Simulation summary

DFT (r2SCAN) gives HoNi4B (holmium nickel boride) [P6/mmm] a relative increase in electrical resistivity with temperature at 300 K of 0.38 % per K, a volume resistivity at 77 K of 2.7 micro-ohm cm, a ρ_wire (8 nm, 300 K, best of three axes) of 16 micro-ohm cm, an electronic mean free path λ at T = 300 K weighted by contribution to the current of 9.3 nm, a Drude lifetime τ_D at T = 300 K of 20 fs and a Wiedemann–Franz estimate of κ_e at T = 300 K of 40 W/m-K.
DFT (r2SCAN) gives the Y-Rh-Ga compound Y2Rh3Ga [R-3m] a relative increase in electrical resistivity with temperature at 300 K of 0.35 % per K, a volume resistivity at 77 K of 4.7 micro-ohm cm, a ρ_wire (8 nm, 300 K, best of three axes) of 25 micro-ohm cm, an electronic mean free path λ at T = 300 K weighted by contribution to the current of 6.8 nm, a Drude lifetime τ_D at T = 300 K of 12 fs and a Wiedemann–Franz estimate of κ_e at T = 300 K of 29 W/m-K.
PBEsol with spin–orbit coupling gives the Mg-Zr-Bi compound MgZrBi [P4/nmm] a relative increase in electrical resistivity with temperature at 300 K of 0.36 % per K, a volume resistivity at 77 K of 2.4 micro-ohm cm, a ρ_wire (8 nm, 300 K, best of three axes) of 34 micro-ohm cm, an electronic mean free path λ at T = 300 K weighted by contribution to the current of 23 nm, a Drude lifetime τ_D at T = 300 K of 41 fs and a Wiedemann–Franz estimate of κ_e at T = 300 K of 47 W/m-K.
PBEsol with spin–orbit coupling predicts that the Sr-Au-In compound SrAuIn3 [I4mm] has a relative increase in electrical resistivity with temperature at 300 K of 0.34 % per K, a volume resistivity at 77 K of 3.6 micro-ohm cm, a ρ_wire (8 nm, 300 K, best of three axes) of 30 micro-ohm cm, an electronic mean free path λ at T = 300 K weighted by contribution to the current of 9.0 nm, a Drude lifetime τ_D at T = 300 K of 9.9 fs and a Wiedemann–Franz estimate of κ_e at T = 300 K of 44 W/m-K.
PBEsol with spin–orbit coupling gives the Li-Ag-Sn compound Li2AgSn2 [I4_1/amd] a relative increase in electrical resistivity with temperature at 300 K of 0.36 % per K, a volume resistivity at 77 K of 3.0 micro-ohm cm, a ρ_wire (8 nm, 300 K, best of three axes) of 39 micro-ohm cm, an electronic mean free path λ at T = 300 K weighted by contribution to the current of 14 nm, a Drude lifetime τ_D at T = 300 K of 15 fs and a Wiedemann–Franz estimate of κ_e at T = 300 K of 43 W/m-K.
PBEsol with spin–orbit coupling gives NiAs-type PtSn a relative increase in electrical resistivity with temperature at 300 K of 0.34 % per K, a volume resistivity at 77 K of 1.8 micro-ohm cm, a ρ_wire (8 nm, 300 K, best of three axes) of 17 micro-ohm cm, an electronic mean free path λ at T = 300 K weighted by contribution to the current of 13 nm, a Drude lifetime τ_D at T = 300 K of 12 fs and a Wiedemann–Franz estimate of κ_e at T = 300 K of 84 W/m-K.
PBEsol with spin–orbit coupling predicts that the Ca-Au compound CaAu [Cmcm] has a relative increase in electrical resistivity with temperature at 300 K of 0.35 % per K, a volume resistivity at 77 K of 3.6 micro-ohm cm, a ρ_wire (8 nm, 300 K, best of three axes) of 20 micro-ohm cm, an electronic mean free path λ at T = 300 K weighted by contribution to the current of 9.4 nm, a Drude lifetime τ_D at T = 300 K of 13 fs and a Wiedemann–Franz estimate of κ_e at T = 300 K of 41 W/m-K.
DFT (r2SCAN) predicts that Y3As2S [Immm] has a relative increase in electrical resistivity with temperature at 300 K of 0.37 % per K, a volume resistivity at 77 K of 2.2 micro-ohm cm, a ρ_wire (8 nm, 300 K, best of three axes) of 33 micro-ohm cm, an electronic mean free path λ at T = 300 K weighted by contribution to the current of 13 nm, a Drude lifetime τ_D at T = 300 K of 16 fs and a Wiedemann–Franz estimate of κ_e at T = 300 K of 44 W/m-K.
PBEsol with spin–orbit coupling predicts that C15 TaV2 [Fd-3m] has a relative increase in electrical resistivity with temperature at 300 K of 0.38 % per K, a volume resistivity at 77 K of 8.4 micro-ohm cm, a ρ_wire (8 nm, 300 K, best of three axes) of 86 micro-ohm cm, an electronic mean free path λ at T = 300 K weighted by contribution to the current of 1.8 nm, a Drude lifetime τ_D at T = 300 K of 6.3 fs and a Wiedemann–Franz estimate of κ_e at T = 300 K of 10 W/m-K.
DFT (r2SCAN) predicts that Zn15Ga [P-6m2] has a relative increase in electrical resistivity with temperature at 300 K of 0.34 % per K, a volume resistivity at 77 K of 2.7 micro-ohm cm, a ρ_wire (8 nm, 300 K, best of three axes) of 23 micro-ohm cm, an electronic mean free path λ at T = 300 K weighted by contribution to the current of 9.9 nm, a Drude lifetime τ_D at T = 300 K of 6.2 fs and a Wiedemann–Franz estimate of κ_e at T = 300 K of 59 W/m-K.
DFT (r2SCAN) gives In3SbTe2 [Immm] a relative increase in electrical resistivity with temperature at 300 K of 0.34 % per K, a volume resistivity at 77 K of 3.7 micro-ohm cm, a ρ_wire (8 nm, 300 K, best of three axes) of 27 micro-ohm cm, an electronic mean free path λ at T = 300 K weighted by contribution to the current of 10 nm, a Drude lifetime τ_D at T = 300 K of 8.5 fs and a Wiedemann–Franz estimate of κ_e at T = 300 K of 41 W/m-K.
PBEsol with spin–orbit coupling predicts that CaCoIrSi2 (calcium cobalt iridium silicide) [I-4m2] has a relative increase in electrical resistivity with temperature at 300 K of 0.40 % per K, a volume resistivity at 77 K of 1.5 micro-ohm cm, a ρ_wire (8 nm, 300 K, best of three axes) of 24 micro-ohm cm, an electronic mean free path λ at T = 300 K weighted by contribution to the current of 13 nm, a Drude lifetime τ_D at T = 300 K of 22 fs and a Wiedemann–Franz estimate of κ_e at T = 300 K of 57 W/m-K.
DFT (r2SCAN) gives Pr2Ni2In [P4/mbm] a relative increase in electrical resistivity with temperature at 300 K of 0.34 % per K, a volume resistivity at 77 K of 10 micro-ohm cm, a ρ_wire (8 nm, 300 K, best of three axes) of 47 micro-ohm cm, an electronic mean free path λ at T = 300 K weighted by contribution to the current of 3.6 nm, a Drude lifetime τ_D at T = 300 K of 7.6 fs and a Wiedemann–Franz estimate of κ_e at T = 300 K of 15 W/m-K.
DFT (r2SCAN) predicts that Ta2C (tantalum carbide) [Pnnm] has a relative increase in electrical resistivity with temperature at 300 K of 0.40 % per K, a volume resistivity at 77 K of 2.9 micro-ohm cm, a ρ_wire (8 nm, 300 K, best of three axes) of 45 micro-ohm cm, an electronic mean free path λ at T = 300 K weighted by contribution to the current of 12 nm, a Drude lifetime τ_D at T = 300 K of 21 fs and a Wiedemann–Franz estimate of κ_e at T = 300 K of 35 W/m-K.